Computed values

Calculations on galena (PbS) (Fm-3m) with MS2 yield a volume of the unit cell of 209.4 Å³ and a number of formula units Z of 4. With r2SCAN, we obtain for Sc2HfO5 (Cmcm) a volume of the unit cell of 428.2 Å³ and a number of atoms in the cell of 32. Calculations on monoclinic Lu2O3 (C2/m) with AM05 yield a volume of the unit cell (30 atoms) of 383.6 Å³ and a volume per atom of 12.79 Å³. With r2SCAN+D3(BJ), we obtain for C4H6N2Te3 (P21/c) a volume of the unit cell of 1878 Å³ and a number of atoms in the cell of 120. Calculations on FeGa (Pm-3m) with SevenNet-0 (machine-learned potential) yield a volume of the unit cell of 24.53 Å³, a number of formula units Z of 1 and a volume per atom of 12.27 Å³. With r2SCAN+U, we obtain for NiGe(OH)6 (P-1) a volume of the unit cell of 406.6 Å³ and a number of atoms in the cell of 56. With PBE, we obtain for GaP (R-3m) a volume of the unit cell (hexagonal axes) of 251.9 Å³, a number of atoms in the cell of 12 and a volume per atom of 20.99 Å³. With PBE, we obtain for Tl2SiS3 (P-1) a volume of the unit cell of 350.8 Å³ and a number of formula units Z of 2. With r2SCAN, we obtain for Bi3RuO7 (C2221) a volume of the unit cell (44 atoms) of 626.6 Å³. With r2SCAN, we obtain for Ba4MnRh4Cu (P2/m) a volume of the unit cell of 320.2 Å³ and a number of atoms in the cell of 10. With r2SCAN, we obtain for Fe3Al2B2 (Cmmm) a volume of the unit cell of 140.0 Å³, a number of formula units Z of 2 and a volume per atom of 10.00 Å³. With PBEsol, we obtain for MgY2Ag (P4/mmm) a volume of the unit cell (4 atoms) of 98.12 Å³ and a volume per atom of 24.53 Å³. With SevenNet-0 (machine-learned potential), we obtain for Ga4PNSb2 (Pmm2) (remark: doubtful: it relaxed to a cell whose proportions differ from the given one's by over 8%) a volume of the unit cell (Z = 1) of 180.1 Å³ and a volume per atom of 22.51 Å³. Calculations on MgSc2Rh (P4/mmm) with HSE06 yield a volume of the unit cell (4 atoms) of 79.25 Å³ and a volume per atom of 19.81 Å³. Calculations on La2Y4Sn3O2 (I4/mmm) with PBEsol yield a volume of the unit cell of 547.9 Å³, a number of atoms in the cell of 22 and a volume per atom of 24.91 Å³. Calculations on K2MgTiTe4 (I-42m) with PBEsol yield a volume of the unit cell (16 atoms) of 516.8 Å³ and a volume per atom of 32.30 Å³.